Computed values

compound  space group  theory  result
Sc2(TeO3)3  P21/c  r2SCAN with spin–orbit coupling  valence spin splitting 0.00 meV; valence spin splitting coefficient α 0.00 eV Å; conduction spin splitting 0.00 meV; conduction spin splitting coefficient α 0.00 eV Å
Al2Na2As3  P2_1/c  r2SCAN with spin–orbit coupling  valence spin splitting 0.00 meV; valence spin splitting coefficient α 0.00 eV Å; conduction spin splitting 0.00 meV; conduction spin splitting coefficient α 0.00 eV Å
C14H8N2O8  P-1  r2SCAN with spin–orbit coupling  valence spin splitting 0.00 meV; valence spin splitting coefficient α 0.00 eV Å; conduction spin splitting 0.00 meV; conduction spin splitting coefficient α 0.00 eV Å
RhMgKF6  Imma  r2SCAN with spin–orbit coupling  valence spin splitting 0.00 meV; valence spin splitting coefficient α 0.00 eV Å; conduction spin splitting 0.00 meV; conduction spin splitting coefficient α 0.00 eV Å
SrGe2O5  C2/c  r2SCAN with spin–orbit coupling  valence spin splitting 0.00 meV; valence spin splitting coefficient α 0.00 eV Å; conduction spin splitting 0.00 meV; conduction spin splitting coefficient α 0.00 eV Å
ScSi4B18C  C2/m  r2SCAN with spin–orbit coupling  valence spin splitting 0.00 meV; valence spin splitting coefficient α 0.00 eV Å; conduction spin splitting 0.00 meV; conduction spin splitting coefficient α 0.00 eV Å
ordered SnSe1.5S0.5  P-1  r2SCAN with spin–orbit coupling  valence spin splitting 0.00 meV; valence spin splitting coefficient α 0.00 eV Å; conduction spin splitting 0.00 meV; conduction spin splitting coefficient α 0.00 eV Å
TlK4Cl5  Immm  r2SCAN with spin–orbit coupling  valence spin splitting 0.00 meV; valence spin splitting coefficient α 0.00 eV Å; conduction spin splitting 0.00 meV; conduction spin splitting coefficient α 0.00 eV Å
KZn4B3O9  P2/c  r2SCAN with spin–orbit coupling  valence spin splitting 0.00 meV; valence spin splitting coefficient α 0.00 eV Å; conduction spin splitting 0.00 meV; conduction spin splitting coefficient α 0.00 eV Å
BiSbTe3  P2_1/m  r2SCAN with spin–orbit coupling  valence spin splitting 0.00 meV; valence spin splitting coefficient α 0.00 eV Å; conduction spin splitting 0.00 meV; conduction spin splitting coefficient α 0.00 eV Å
Y2Ba2O5  P4/mmm  r2SCAN with spin–orbit coupling  valence spin splitting 0.00 meV; valence spin splitting coefficient α 0.00 eV Å; conduction spin splitting 0.00 meV; conduction spin splitting coefficient α 0.00 eV Å
C13H20BrNO2  P-1  r2SCAN with spin–orbit coupling  valence spin splitting 0.00 meV; valence spin splitting coefficient α 0.00 eV Å; conduction spin splitting 0.00 meV; conduction spin splitting coefficient α 0.00 eV Å
MgGeS3  C2/m  r2SCAN with spin–orbit coupling  valence spin splitting 0.00 meV; valence spin splitting coefficient α 0.00 eV Å; conduction spin splitting 0.00 meV; conduction spin splitting coefficient α 0.00 eV Å
Ag4TiTe4  I-42m  r2SCAN with spin–orbit coupling  valence spin splitting 150 meV; valence spin splitting coefficient α 1.2 eV Å; conduction spin splitting 23 meV
Ti2O9P2  P-1  r2SCAN with spin–orbit coupling  valence spin splitting 0.00 meV; valence spin splitting coefficient α 0.00 eV Å; conduction spin splitting 0.00 meV; conduction spin splitting coefficient α 0.00 eV Å
LiSb3O4Br2  Amm2  r2SCAN with spin–orbit coupling  valence spin splitting 8 meV; conduction spin splitting 77 meV; conduction spin splitting coefficient α 0.82 eV Å